DFT results

Within r²SCAN, Zn4Ga4Sn (C2/m, monoclinic) is found to have an energy above hull of 100 meV/atom, a cohesive energy of 2.18 eV/atom, a states at Fermi level of 0.31 per eV per atom, an unenhanced Sommerfeld coefficient of 6.66 mJ/(mol K²), a density of 6.87 g/cm³ and a formation energy with spin-orbit coupling of 0.101 eV/atom.